DFT results

compound & symmetry & case & functional & lowest zone-center optical phonon frequency (negative if imaginary) [cm^-1] & orientation-averaged linear thermal expansion coefficient α$_L$(300 K) [×10⁻⁶ K⁻¹] & average Grüneisen parameter at 300 K & heat capacity C$_p$ at 300 K [J/(mol K)] & standard entropy at 298.15 K [J/(mol K)] & experiment \\
\hline
marcasite-type cobalt diselenide (CoSe2) & - & - & PBEsol & 120.4 & 9.123 & 1.457 & 72.27 & 91.71 & CoSe2 (Pa-3): heat capacity = 75.6 J/(mol K) (298.15 K, extrapolated from heat capacity measurements), standard entropy = 97.2 J/(mol K) (298 K, slightly extrapolated from data up to 282 K, read from graph) \\
γ-magnesium hydride (MgH2) & Pbcn, No. 60 & Pbcn starting configuration & PET-OMAD-S (machine-learned potential) & 176.8 & 7.875 & 0.590 & 35.64 & 31.83 & MgH2 (P42/mnm): heat capacity = 35.4 J/(mol K) (single crystal, 298 K), standard entropy = 31.09 J/(mol K) (298.15 K) \\
V$_3$SnN & Pm-3m, No. 221 & - & PET-OMAD-S (machine-learned potential) & 174.7 & 8.922 & 1.936 & 105.65 & 119.75 & - \\
cotunnite-type CaH2 & Pnma & - & PBEsol & 126.9 & 14.08 & 1.140 & 38.70 & 35.13 & heat capacity = 41 J/(mol K) (298.15 K), standard entropy = 41.8 J/(mol K) (298 K) \\